Simulation summary

* Sr3GeO (space group Pnma): LDA volume of the unit cell (Z = 4) 486.2 Å³, volume per atom 24.31 Å³
* SiIBr2 (space group C2/m): rev-vdW-DF2 unit cell volume 583.0 Å³, number of atoms in the cell 16, volume per atom 36.43 Å³
* UBaK2I8 (space group P2/m): r²SCAN+U volume of the unit cell 619.8 Å³, number of formula units Z 1
* LaLiSbH (space group P-6m2): PBE unit cell volume (Z = 1) 77.20 Å³
* Pt3NiGeSi3 (space group Pm): SevenNet-0 (machine-learned potential) unit-cell volume (Z = 1) 119.3 Å³
* wurtzite zinc(II) selenide: PBEsol volume of the unit cell (Z = 2) 89.69 Å³
* Al10NiNa2O17 (space group R-3m): r2SCAN volume of the unit cell (hexagonal axes) 915.3 Å³, number of formula units Z 3
* Cu2AgSbTe4 (space group I-42m): PBEsol unit-cell volume 458.6 Å³, number of atoms in the cell 16
* LiCu4Sn (space group F-43m): r2SCAN unit cell volume 331.4 Å³, number of formula units Z 4, volume per atom 13.81 Å³
* AgRhSr6 (space group P-31c): r2SCAN cell volume V 708.6 Å³, number of atoms in the cell 16, volume per atom 44.29 Å³
* OsKRbO2F4 (space group Cm): SevenNet-0 (machine-learned potential) cell volume V (18 atoms) 296.2 Å³, volume per atom 16.46 Å³
* BaSiF6 (space group Fm-3m): LDA cell volume (Z = 4) 595.7 Å³